Calculated properties

With r2SCAN with HSE06 band edges, we obtain for interstitial F in Rb2MoO2F4 [Ama2] a zero phonon line (hole capture at charge -1) of 2.78 eV, a relaxation energy (hole capture at charge -1) of 1.72 eV, a mean phonon energy (hole capture at charge -1) of 32 meV, a lower bound on the Huang Rhys factor (hole capture at charge -1) of 53.7, a classical barrier to nonradiative capture (hole capture at charge -1) of 0.16 eV and an emission peak if radiative (hole capture at charge -1) of 1.06 eV.